Compound; Symmetry; Theory; Result
WMo2O6; P42/mnm; PET-MAD-S 1.6 (machine-learned potential); "unit-cell volume (18 atoms) 198.7 Å³; volume per atom 11.04 Å³"
1T-PtSe2; P-3m1; r²SCAN+D3(BJ); conventional cell volume (3 atoms) 62.79 Å³
VNb2; I4/mmm; PET-OMAD-S (machine-learned potential); cell volume V (Z = 2) 96.25 Å³
Pb2SeTe; Pmm2; r²SCAN+rVV10+SOC; "conventional cell volume 127.6 Å³; number of formula units Z 1"
GePH4Cl3; R3m; r²SCAN+rVV10; "volume of the conventional unit cell (hexagonal axes, 27 atoms) 487.1 Å³; volume per atom 18.04 Å³"
W3Mo5N8; P3m1; DFT-PBE; "unit cell volume 162.8 Å³; number of formula units Z 1"
In(TeO3)F; P21/m; DFT-r2SCAN; unit-cell volume (Z = 2) 189.7 Å³
GeZnSnO4; Imma; SevenNet-0 (machine-learned potential); unit-cell volume (28 atoms) 374.8 Å³
Ti2NiZn5; I4/mmm; DFT-HSE06; "cell volume 227.5 Å³; number of atoms in the cell 16"
Nb2SiC; P63/mmc; DFT-PBEsol; "cell volume V 109.0 Å³; number of atoms in the cell 8"
Bi2O2S; Pnnm; DFT-PBEsol; "unit cell volume 173.8 Å³; number of formula units Z 2; volume per atom 17.38 Å³"
BaPbF4; P4/nmm; rev-vdW-DF2; unit cell volume (Z = 2) 212.3 Å³